{"formula": "α-MoNiO4", "case": "ε_biax = +0.8% in the (100) plane", "xc": "r2SCAN+rVV10", "magnetic moment per atom [μB/atom]": 0.3}
{"formula": "U2Rh2Sn", "sg": "P4/mbm", "xc": "DFT-LDA", "magnetic moment per atom [μB/atom]": 0.4}
{"formula": "Mn2CoPt2Pd3", "sg": "Amm2", "case": "at 5 GPa", "xc": "r2SCAN meta-GGA", "magnetic moment per atom [μB/atom]": 1.4}
{"formula": "Pt2VZn", "sg": "I4/mmm, #139", "xc": "r2SCAN meta-GGA", "magnetic moment per atom [μB/atom]": 0.0}
{"formula": "Cl6KNaPu", "sg": "Cm, #8", "case": "ε_biax = +2% in the (001) plane", "xc": "r2SCAN meta-GGA", "magnetic moment per atom [μB/atom]": 0.4}
{"formula": "hexagonal close-packed Lu", "xc": "r2SCAN+D3", "magnetic moment per atom [μB/atom]": 0.6}
{"formula": "Cu2HgS4Sn", "sg": "I-42m, #121", "xc": "HSE06 hybrid DFT", "magnetic moment per atom [μB/atom]": 0.0}
{"formula": "InNTi4", "sg": "Cmcm, #63", "xc": "r2SCAN meta-GGA", "magnetic moment per atom [μB/atom]": 0.0}
{"formula": "Y2Ni2Pt5Cu", "sg": "P4/mbm", "xc": "r2SCAN meta-GGA", "magnetic moment per atom [μB/atom]": 0.1}
{"formula": "Na3Sc2Se6Ti", "sg": "P-3m1, #164", "xc": "r2SCAN meta-GGA", "remark": "the magnetic order is undecided", "magnetic moment per atom [μB/atom]": 0.1}
{"formula": "Li5CoN2Br", "sg": "P4/mmm", "xc": "r2SCAN meta-GGA", "magnetic moment per atom [μB/atom]": 0.0}
{"formula": "Cs2Pu2Cl7", "sg": "Cmmm", "xc": "r2SCAN+U", "magnetic moment per atom [μB/atom]": 1.0}
{"formula": "B2C6Ca", "sg": "P6/mmm, #191", "xc": "r2SCAN+rVV10", "magnetic moment per atom [μB/atom]": 0.0}
{"formula": "AlCrN16Zr12", "sg": "P4/mmm, #123", "xc": "DFT (PBEsol)", "remark": "the magnetic order is undecided", "magnetic moment per atom [μB/atom]": 0.0}
{"formula": "GeY", "sg": "Cmcm, #63", "xc": "r2SCAN meta-GGA", "magnetic moment per atom [μB/atom]": 0.0}
{"formula": "Co2NiRu5", "sg": "I4/mmm, #139", "xc": "r2SCAN meta-GGA", "magnetic moment per atom [μB/atom]": 0.4}